## delafossite PrCuO$_{2}$, electrons
r²SCAN+SOC results
maximum power factor divided by relaxation time at 300 K: 12 ×10¹⁰ W/(m K² s)
maximum power factor divided by relaxation time at 600 K: 32 ×10¹⁰ W/(m K² s)
maximum power factor divided by relaxation time at 900 K: 55 ×10¹⁰ W/(m K² s)

## RbCaMnCl$_{5}$ (space group C2/c, No. 15)
r²SCAN+U+rVV10 shifted to the HSE06 gap results
static index of refraction (electronic only): 1.63
ε$_{∞}$: 2.65
index of refraction at 589 nm: 1.65
optical anisotropy Δn in the long-wavelength limit: 0.020
birefringence at 589 nm: 0.022
Abbe number: 44

## MgCuZnCdSe$_{4}$ (space group I$\bar{4}$, No. 82)
AM05 results
remark: doubtful: it includes the strain energy of another functional's geometry
E$_{form}$: -0.57 eV atom⁻¹

## RbAgS (space group Cmcm, No. 63)
r²SCAN+rVV10 results
Rb 4p electron count per atom (filled states): 6.0
occupied Rb 4p band centre relative to the VBM: -10.74 eV
Ag 4d electron count per atom (filled states): 9.7
occupied Ag 4d band centre relative to the VBM: -3.65 eV
S 3p electron count per atom (filled states): 5.1
occupied S 3p band centre relative to the VBM: -1.80 eV